First-principles data

## HfLiRbS3 [#63]
r²SCAN results
pressure derivative of the band gap: -23.6 meV/GPa
calculated dE_g/d ln V: 0.83 eV
calculated direct-gap volume deformation potential aV: 0.85 eV
bulk modulus B: 35.1 GPa

## Ca4AsNSe [I4mm]
r²SCAN results
pressure derivative of the band gap: -36.2 meV/GPa
calculated dE_g/d ln V: 2.11 eV
calculated direct-gap volume deformation potential aV: 1.94 eV
bulk modulus B: 58.2 GPa

## NH4SnSO4F [#14]
r²SCAN+rVV10 results
pressure derivative of the band gap: -71.5 meV/GPa
calculated dE_g/d ln V: 1.71 eV
calculated direct-gap volume deformation potential aV: 1.36 eV
bulk modulus B: 24.0 GPa

## cadmium pyrosulfate [#14]
r²SCAN results
pressure derivative of the band gap: 58.1 meV/GPa
calculated dE_g/d ln V: -1.15 eV
calculated direct-gap volume deformation potential aV: -1.67 eV
bulk modulus B: 19.8 GPa

## Sn2OF5 [#12]
r²SCAN results
pressure derivative of the band gap: -56.8 meV/GPa
calculated dE_g/d ln V: 3.11 eV
calculated direct-gap volume deformation potential aV: 2.87 eV
bulk modulus B: 54.7 GPa

## TaCa4N4 [#2]
r²SCAN results
pressure derivative of the band gap: 16.1 meV/GPa
calculated dE_g/d ln V: -1.47 eV
calculated direct-gap volume deformation potential aV: 1.35 eV
d(log moment)/d(log volume): -0.03
bulk modulus B: 91.1 GPa

## SnYCsBr6 [#149]
r²SCAN+rVV10 results
pressure derivative of the band gap: -598 meV/GPa
calculated dE_g/d ln V: 3.71 eV
calculated direct-gap volume deformation potential aV: 3.71 eV
bulk modulus B: 6.2 GPa

## X1-holmium oxyorthosilicate
r²SCAN results
remark: 4f levels left out
pressure derivative of the band gap: 23.2 meV/GPa
calculated dE_g/d ln V: -3.52 eV
calculated direct-gap volume deformation potential aV: -3.60 eV
bulk modulus B: 152 GPa

## GaBiCaO4 [#63]
r²SCAN results
pressure derivative of the band gap: -13.7 meV/GPa
calculated dE_g/d ln V: 1.27 eV
calculated direct-gap volume deformation potential aV: 1.21 eV
bulk modulus B: 92.4 GPa

## ordered Mg0.5Hg0.5Se [#31]
r²SCAN+rVV10 results
pressure derivative of the band gap: 47.1 meV/GPa
calculated dE_g/d ln V: -2.41 eV
calculated direct-gap volume deformation potential aV: -2.49 eV
bulk modulus B: 51.1 GPa

## K2SmMoO8P [#73]
r²SCAN results
remark: 4f levels left out
pressure derivative of the band gap: 7.2 meV/GPa
calculated dE_g/d ln V: -0.40 eV
calculated direct-gap volume deformation potential aV: -0.40 eV
bulk modulus B: 55.2 GPa

## C2H7FeO8P [P21/c]
r²SCAN+U+rVV10 results
pressure derivative of the band gap: -40.4 meV/GPa
calculated dE_g/d ln V: 1.78 eV
calculated direct-gap volume deformation potential aV: 1.71 eV
d(log moment)/d(log volume): 0.00
bulk modulus B: 44.0 GPa